Computed values

monoclinic Rb2AcYTe2S2 in P2/m by TM → conventional cell volume (Z = 1) 280.8 Å³, volume per atom 35.10 Å³
hexagonal MgZnCr3O8 in P63mc by PBE+U → conventional cell volume (26 atoms) 283.7 Å³, volume per atom 10.91 Å³
rhombohedral perovskite BiAlO3 by r2SCAN+rVV10 → conventional cell volume (hexagonal axes) 329.4 Å³, number of formula units Z 6
tetragonal ThMn2Si2 in I4/mmm by PBE → conventional cell volume (10 atoms) 165.2 Å³
hexagonal barium iridate in P63mc by BEEF-vdW → conventional cell volume (10 atoms) 155.5 Å³
tetragonal Zr2In in I4/mmm by r2SCAN → conventional cell volume (Z = 2) 136.0 Å³
ScFe6Sn6 in P6/mmm by PBE → conventional cell volume 222.3 Å³, number of formula units Z 1
rhombohedral GeSiC2 in R3m by WC → conventional cell volume (hexagonal axes) 141.1 Å³, number of formula units Z 3